Calculated properties

| compound | symmetry | theory | result |
|---|---|---|---|
| AuCu | C2/m | PBEsol | conventional cell volume 56.83 Å³; number of formula units Z 2 |
| BaBi6O | R-3m | r2SCAN | cell volume V (hexagonal axes) 1662 Å³; number of formula units Z 6 |